DFT results

| Compound | Symmetry | Method | Result |
|---|---|---|---|
| B5P2As2Sb | R3m | PET-OMAD-S (machine-learned potential) | mean atomic volume 13.6 Å³/atom |
| LaAgIn4Ga2 | #123 | PBEsol | mean atomic volume 23.1 Å³/atom |
| NiPt6Cu2 | #69 | r²SCAN+SOC | magnetic anisotropy constant K 1.65 MJ/m³; anisotropy energy E_ani 1.3 meV per magnetic atom |
| K3Tm(PO4)2 | #11 | r2SCAN | electron density-of-states effective mass 0.53 m_e; conduction-band effective DOS at 300 K 9.6e+18 per cm³; E_CB2 − E_CB1 0.57 eV; hole effective mass 9.9 m_e; hole density-of-states effective mass 16 m_e; effective density of states in the valence band at 300 K 1.6e+21 per cm³ |